Computed values

1. orthorhombic TlCuZrS3 (space group Cmcm, orthorhombic): DFT-HSE06 calculated least direct gap 1.57 eV, calculated band gap with spin-orbit coupling 1.54 eV, calculated least direct gap with spin-orbit coupling 1.56 eV
2. hexagonal ErCo3Ga2 (space group P6/mmm, hexagonal): DFT-r2SCAN field gradient Vzz (Ga) -10.0 ×10²¹ V/m², field gradient's asymmetry (Ga) 0.83, quadrupole coupling size (Ga) 41.4 MHz, highest NQR line (Ga) 22.9 MHz
3. Nb4Rh5Ga (space group Pmmm): DFT-r2SCAN absorption of a small sphere in water (400 to 700 nm) 11 μm²/μm³, absorption of a small sphere in water (700 to 1350 nm) 4.4 μm²/μm³
4. triclinic Zr3TaSi4C8 (space group P1, triclinic): SevenNet-l3i5 (machine-learned potential) energy of formation -0.14 eV per atom